Computed values

r2SCAN run on bismuth orthosilicate (space group I-43m) finished: conventional cell volume = 507.3 Å³, number of formula units Z = 2
r²SCAN+rVV10 run on Ge4SSe3 (space group Pm) finished: conventional cell volume = 185.0 Å³, number of formula units Z = 1
HSE06 run on gadolinium pyrogermanate (space group Fd-3m) finished: conventional cell volume (Z = 8) = 997.9 Å³, volume per atom = 11.34 Å³
r²SCAN+rVV10 run on VFeO3 (space group C2/m) finished: conventional cell volume = 202.0 Å³, number of atoms in the cell = 20
PBEsol run on ordered BeGeP0.5Sb0.5As (space group C2) finished: conventional cell volume (16 atoms) = 323.5 Å³
PBE run on ordered Ba0.5Sr0.5ZrO3 (space group I-42m) finished: conventional cell volume = 293.1 Å³, number of atoms in the cell = 20
r²SCAN+rVV10 run on KInTe2 (space group I4/mcm) finished: conventional cell volume = 542.6 Å³, number of atoms in the cell = 16
r2SCAN run on CaAl3 (space group R-3m) finished: conventional cell volume (hexagonal axes) = 731.2 Å³, number of formula units Z = 9
r2SCAN run on WBeN2 (space group P6_3mc) finished: conventional cell volume = 70.88 Å³, number of atoms in the cell = 8
r2SCAN run on V2Zr2C3 (space group C2/m) finished: conventional cell volume = 174.2 Å³, number of formula units Z = 2
MACE-MPA-0 (machine-learned potential) run on Ga3MnLa3Ge2 (space group P-62m) (remark: not the ground state) finished: conventional cell volume (Z = 1) = 205.1 Å³
PET-MAD-S 1.6+D3(BJ) (machine-learned potential) run on ferroelectric lithium niobate finished: conventional cell volume (hexagonal axes, Z = 6) = 311.3 Å³, volume per atom = 10.38 Å³
PBEsol run on BiAs3Se6 (space group P21/m) finished: conventional cell volume (Z = 2) = 494.1 Å³, volume per atom = 24.70 Å³
rVV10 run on rutile tin dioxide finished: conventional cell volume = 76.32 Å³, number of formula units Z = 2
r2SCAN run on Al5Ru2Ti (space group Pmmm) finished: conventional cell volume (Z = 1) = 114.3 Å³
r2SCAN run on MgCdInAsSe2 (space group P3m1) finished: conventional cell volume = 167.5 Å³, number of formula units Z = 1, volume per atom = 27.92 Å³
r2SCAN run on Co2Y (space group P6/mmm) finished: conventional cell volume = 52.71 Å³, number of atoms in the cell = 3
r²SCAN+rVV10 run on In3TlI2Br2 (space group Pmm2) finished: conventional cell volume (Z = 1) = 272.8 Å³
r²SCAN+U run on Ni3O4H (space group Imma) finished: conventional cell volume (Z = 4) = 284.2 Å³, volume per atom = 8.880 Å³
r2SCAN run on InKCl2 (space group R-3m) finished: conventional cell volume (hexagonal axes, Z = 3) = 468.8 Å³
MACE-MPA-0 (machine-learned potential) run on ScO (space group R-3m) finished: conventional cell volume (hexagonal axes) = 176.8 Å³, number of formula units Z = 6
r2SCAN run on Ru2LuCaB4 (space group P2_1/m) finished: conventional cell volume = 194.4 Å³, number of atoms in the cell = 16, volume per atom = 12.15 Å³
PBEsol run on γ-trititanium pentoxide finished: conventional cell volume = 334.9 Å³, number of atoms in the cell = 32
PBEsol run on ordered Mg0.25Hg0.25Zn0.5O (space group Pmm2) finished: conventional cell volume = 103.7 Å³, number of atoms in the cell = 8, volume per atom = 12.97 Å³
HSE06 run on RhAsS (space group P2_13) finished: conventional cell volume = 192.4 Å³, number of formula units Z = 4
PBEsol run on Ti2Sc2S7 (space group C2/m) finished: conventional cell volume (22 atoms) = 509.1 Å³
SevenNet-l3i5 (machine-learned potential) run on MnSiN2 (space group P63/mmc) (remark: not the ground state; doubtful: it relaxed to a cell whose proportions differ from the given one's by over 8%) finished: conventional cell volume = 88.96 Å³, number of atoms in the cell = 8, volume per atom = 11.12 Å³
WC run on ordered In0.5Al0.5YN2 (space group I-4) finished: conventional cell volume = 244.5 Å³, number of atoms in the cell = 16, volume per atom = 15.28 Å³
vdW-DF2 run on ZnBeB (space group F-43m) finished: conventional cell volume (Z = 4) = 127.4 Å³
r2SCAN run on ThSc2 (space group Cmcm) finished: conventional cell volume (12 atoms) = 329.5 Å³